Simulation summary

Q: What does MACE-MPA-0 (machine-learned potential) give for hexagonal Sc6Te2V (#189)?
A: The volume of the conventional unit cell is 202.1 Å³ and the number of formula units Z is 1.

Q: What does DFT (PBEsol) give for rhombohedral Nb6PdPt3Ta6 (#146)?
A: The conventional cell volume (hexagonal axes) is 811.3 Å³ and the number of formula units Z is 3.

Task: estimate the MACE-MPA-0 (machine-learned potential) result for tetragonal Ge3Mg4Sr (#123).
Answer: volume of the unit cell 183.4 Å³ and number of formula units Z 1

Q: What does MACE-MPA-0 (machine-learned potential) give for orthorhombic Mn2PbSeTe2 (#44)?
A: The unit cell volume is 412.2 Å³, the number of formula units Z is 2 and the volume per atom is 34.35 Å³.

Task: estimate the GFN1-xTB (tight binding) result for hexagonal-diamond Ge (P63/mmc).
Answer: unit-cell volume 97.36 Å³ and number of atoms in the cell 4

Q: What does DFT (r2SCAN) give for tetragonal AsNb2 (#139)?
A: The conventional cell volume is 206.8 Å³, the number of atoms in the cell is 12 and the volume per atom is 17.24 Å³.

Task: estimate the r2SCAN+SOC result for hexagonal Hf2InN (#194).
Answer: unit cell volume 133.6 Å³ and number of formula units Z 2

Task: estimate the SevenNet-0 (machine-learned potential) result for CsLaTiNbO6 (F-43m).
Answer: unit cell volume (40 atoms) 538.2 Å³ and volume per atom 13.45 Å³